At the AM05 level, Al4As4CdS (R3m) shows a unit cell volume (hexagonal axes) of 699.3 Å³ and a number of atoms in the cell of 30.

At the GGA-PBE level, Ta3SiB5 (Cmcm) shows a volume of the conventional unit cell of 362.2 Å³ and a number of atoms in the cell of 36.